Simulation summary

| Compound | Space group | Method | Result |
|---|---|---|---|
| ThCuAu8 | Cmcm, orthorhombic | r²SCAN | unit-cell volume (40 atoms) 738.8 Å³ |
| PdSnSe4 | C2/m, monoclinic | HSE06+D3(BJ) | conventional cell volume 262.1 Å³; number of formula units Z 2; volume per atom 21.84 Å³ |
| Ti7Ni6 | R-3m, rhombohedral | r²SCAN+rVV10 | unit cell volume (hexagonal axes, Z = 3) 520.5 Å³ |
| SrAgVO4 | P21/c, monoclinic | r²SCAN | unit cell volume 400.4 Å³; number of formula units Z 4 |
| Cs9Mo6Re5O40 | P1, triclinic | r²SCAN | conventional cell volume (60 atoms) 1303 Å³; volume per atom 21.71 Å³ |
| YGaO3 | R32 | r²SCAN | volume of the unit cell (hexagonal axes, 30 atoms) 361.0 Å³; volume per atom 12.03 Å³ |
| Sc4HfN3 | P63/mmc, hexagonal | r²SCAN | unit-cell volume (16 atoms) 230.9 Å³; volume per atom 14.43 Å³ |
| Y3Al7C7 | P-3 | r²SCAN | volume of the conventional unit cell (Z = 2) 443.0 Å³; volume per atom 13.03 Å³ |
| Yb2FeP2 | P63/mmc, hexagonal | r²SCAN | unit cell volume 193.9 Å³; number of formula units Z 2 |
| Sb2SeTe2 | Pm, monoclinic | PBE+D3(BJ) | unit cell volume 297.1 Å³; number of atoms in the cell 10 |
| KNi2F6 | P4/mmm, tetragonal | r²SCAN+U | unit cell volume (9 atoms) 116.5 Å³; volume per atom 12.94 Å³ |
| SrLa4Al5 | P4/mmm, tetragonal | r²SCAN | unit cell volume 283.4 Å³; number of atoms in the cell 10; volume per atom 28.34 Å³ |
| InB3N4 | Cm, monoclinic | HISS | cell volume V (16 atoms) 135.3 Å³ |
| TiFe3Co8Al4 | R-3m, rhombohedral | r²SCAN | unit-cell volume (hexagonal axes) 554.9 Å³; number of atoms in the cell 48; volume per atom 11.56 Å³ |
| CsNa4CuO2Se | P4/mmm, tetragonal | LDA | volume of the conventional unit cell 200.0 Å³; number of formula units Z 1 |
| HfNbAs | Pnma, orthorhombic | r²SCAN | unit cell volume (12 atoms) 215.0 Å³ |